First-principles data

compound, symmetry, functional, single-crystal elastic constant C11 [GPa], single-crystal elastic constant C12 [GPa], single-crystal elastic constant C13 [GPa], single-crystal elastic constant C33 [GPa], single-crystal elastic constant C44 [GPa], single-crystal elastic constant C66 [GPa]
Bi2CaO6, No. 136, r²SCAN, 150, 110, 90.9, 274, 53.0, 147